{"formula": "Ag-Au-Sn compound AgAuSn", "sg": "I4/mmm", "xc": "PET-OMAD-S (machine-learned potential)", "conventional cell volume (12 atoms) [Å³]": 236.3}
{"formula": "La2Pb2S3OCl2", "sg": "Pm", "xc": "r2SCAN", "conventional cell volume [Å³]": 305.9, "number of formula units Z": 1}